Computed values

AsMgPt5 (space group P4/mmm) was studied in vdW-DF-C09 (remark: without LO-TO splitting), where its highest-frequency Γ mode without LO–TO splitting equals 300 cm⁻¹. Within MACE-MPA-0 (machine-learned potential), Al3Cu2Ta (space group P4mm) (remark: without LO-TO splitting) is found to have a highest-frequency Γ mode without LO–TO splitting of 274 cm⁻¹. caesium aluminate (space group Cmce) was studied in r2SCAN0 (remark: without LO-TO splitting), where its highest-frequency Γ mode without LO–TO splitting equals 965 cm⁻¹. monoclinic Na3YCl6 (space group P21/c) was studied in r2SCAN+rVV10 (remark: without LO-TO splitting), where its highest-frequency Γ mode without LO–TO splitting equals 280 cm⁻¹. Within r²SCAN, AlCrS3 (space group Pnma) (remark: without LO-TO splitting) is found to have a highest-frequency Γ mode without LO–TO splitting of 509 cm⁻¹. Within r²SCAN, CdFe2Ti8Zn (space group I4/mmm) (-0.75% strain applied along the [001] axis) (remark: without LO-TO splitting) is found to have a highest-frequency Γ mode without LO–TO splitting of 346 cm⁻¹. Pb2S3Se3Ti (space group P3m1) (with the lattice vectors of Sn2TiS3Se3) was studied in r2SCAN+D3(BJ) (remark: without LO-TO splitting), where its highest-frequency Γ mode without LO–TO splitting equals 315 cm⁻¹. Ir7Ti (space group Fm-3m) ((001) biaxial strain, ε = -2%) was studied in PBEsol (remark: without LO-TO splitting), where its highest-frequency Γ mode without LO–TO splitting equals 234 cm⁻¹. CaNb3O6 (space group Immm) was studied in PBEsol+U (remark: relaxed again into space group Imm2; without LO-TO splitting), where its highest-frequency Γ mode without LO–TO splitting equals 671 cm⁻¹. Within r²SCAN, Ag2BaF8Ga (space group P-1) (remark: without LO-TO splitting) is found to have a highest-frequency Γ mode without LO–TO splitting of 535 cm⁻¹. 211 MAX phase AlCNb2 was studied in PET-MAD, harmonic, on a structure that the potential relaxed and DFT didn't (remark: without LO-TO splitting), where its highest-frequency Γ mode without LO–TO splitting equals 617 cm⁻¹. Within r²SCAN, InAl2As3 (space group Imm2) (at 4 GPa) (remark: without LO-TO splitting) is found to have a highest-frequency Γ mode without LO–TO splitting of 382 cm⁻¹. Within r²SCAN, BaCaMg2 (space group P4/mmm) (remark: without LO-TO splitting) is found to have a highest-frequency Γ mode without LO–TO splitting of 182 cm⁻¹. AuC2Cr4Ge (space group P-6m2) was studied in PBEsol (remark: without LO-TO splitting), where its highest-frequency Γ mode without LO–TO splitting equals 707 cm⁻¹. Within r2SCAN+rVV10, antifluorite potassium hexabromorhenate(IV) (space group Fm-3m) (remark: has imaginary modes; without LO-TO splitting) is found to have a highest-frequency Γ mode without LO–TO splitting of 222 cm⁻¹. Within SevenNet-l3i5 (machine-learned potential), LaHf2Zn (space group P4/mmm) (remark: without LO-TO splitting) is found to have a highest-frequency Γ mode without LO–TO splitting of 148 cm⁻¹. Within PET-MAD-S 1.6 (machine-learned potential), AlSe3TeTlZn (space group P1) ((001) biaxial strain, ε = -1.5%) (remark: without LO-TO splitting) is found to have a highest-frequency Γ mode without LO–TO splitting of 352 cm⁻¹. alpha-vanadium hemicarbide was studied in r²SCAN (remark: without LO-TO splitting), where its highest-frequency Γ mode without LO–TO splitting equals 742 cm⁻¹. A15 PbV3 (space group Pm-3n) was studied in BLYP (remark: without LO-TO splitting), where its highest-frequency Γ mode without LO–TO splitting equals 215 cm⁻¹. Nb6NiRh (space group Pm-3) was studied in PBEsol (remark: without LO-TO splitting), where its highest-frequency Γ mode without LO–TO splitting equals 293 cm⁻¹. Within SG4, LiPSr (space group P-6m2) ((11-20) biaxial strain, ε = +1.2%) (remark: without LO-TO splitting) is found to have a highest-frequency Γ mode without LO–TO splitting of 437 cm⁻¹. BiFrN2 (space group Fd-3m) was studied in PET-MAD-S 1.6 (machine-learned potential) (remark: without LO-TO splitting), where its highest-frequency Γ mode without LO–TO splitting equals 755 cm⁻¹. MgSc2Sn (space group P4/mmm) was studied in r²SCAN (remark: without LO-TO splitting), where its highest-frequency Γ mode without LO–TO splitting equals 276 cm⁻¹. Within HSE06+D3(BJ), Ca2CuZn (space group R3m) (remark: without LO-TO splitting) is found to have a highest-frequency Γ mode without LO–TO splitting of 201 cm⁻¹. Ag2Al3Cu (space group Pm) was studied in PBEsol (remark: without LO-TO splitting), where its highest-frequency Γ mode without LO–TO splitting equals 344 cm⁻¹. Nb2PtV (space group P4_2/mmc) was studied in PET-OMat-S (machine-learned potential) (remark: without LO-TO splitting), where its highest-frequency Γ mode without LO–TO splitting equals 323 cm⁻¹. CdLa2MnO6 (space group R-3) was studied in MACE-MPA-0+D3(BJ) (machine-learned potential) (remark: without LO-TO splitting), where its highest-frequency Γ mode without LO–TO splitting equals 604 cm⁻¹. Within r2SCAN+rVV10, Ag2S2SbSe (space group Cmc2_1) (remark: has imaginary modes; without LO-TO splitting) is found to have a highest-frequency Γ mode without LO–TO splitting of 317 cm⁻¹. Within optB88-vdW, TiWAl (space group I4mm) (remark: without LO-TO splitting) is found to have a highest-frequency Γ mode without LO–TO splitting of 332 cm⁻¹. NdMg12 (space group I4/mmm) was studied in r²SCAN (remark: without LO-TO splitting), where its highest-frequency Γ mode without LO–TO splitting equals 338 cm⁻¹. Within PBEsol, CuP2Zr6 (space group P-62m) (remark: without LO-TO splitting) is found to have a highest-frequency Γ mode without LO–TO splitting of 309 cm⁻¹. Al4NPAs2 (space group Pm) was studied in r²SCAN (remark: without LO-TO splitting), where its highest-frequency Γ mode without LO–TO splitting equals 626 cm⁻¹.